Computed values

Compound, Symmetry, Method, Result
romanechite-type Na₂Mn₅O₁₀, -, r²SCAN+U, largest atom-resolved magnetic moment 3.29 μ_B; net magnetization 0.30 T; FM stabilisation energy against the most favourable competing order -19 meV per magnetic atom
Al1 Ga1 In2 O6, R3, MACE-MPA-0+D3(BJ) (machine-learned potential), lowest optical-branch frequency at the BZ center (negative for an imaginary mode) 136.7 cm⁻¹
B2 Fe1 Mo1 Tc1, Cmmm, DFT-PBE, ρ 8.76 g/cm^3; decomposition energy ΔEd (compound minus competing phases) 16 meV atom⁻¹; cohesive energy Ec 6.52 eV/atom; DOS at EF 0.65 per eV per atom
La3Au3Sb4, I-43d, DFT-r2SCAN, ρ 9.32 g/cm^3; decomposition energy ΔEd (compound minus competing phases) -69 meV atom⁻¹; cohesive energy Ec 4.31 eV/atom